Compound & Space group & Functional & Remark & Undoped Seebeck coefficient with scattering by density of states (600 K) [μV/K] & Undoped Seebeck coefficient with scattering by density of states (900 K) [μV/K] \\
\hline
BaPd(PO$_{4}$)$_{2}$ & C2/m, monoclinic & r²SCAN + spin-orbit coupling & The undoped crystal's own electrons and holes change the coefficient by 10 μV/K or more up to 10¹⁸ per cm³ at 900 K, and the second set's often at heavier doping and lower temperature too. Those values hang on the gap, and on giving electrons and holes the same relaxation time. r2SCAN usually makes a gap too narrow. HSE06 gives these bands a gap of 2.62 eV & -163 & -41 \\
CuRhSnS$_{4}$ & Imma, orthorhombic & r²SCAN + spin-orbit coupling & The undoped crystal's own electrons and holes change the coefficient by 10 μV/K or more up to 10¹⁸ per cm³ at 600 K and up to 10¹⁹ at 900 K, and the second set's often at heavier doping and lower temperature too. Those values, of which some even have their sign reversed, hang on the gap, and on giving electrons and holes the same relaxation time. r2SCAN usually makes a gap too narrow. HSE06 gives these bands a gap of 1.55 eV & -547 & -433 \\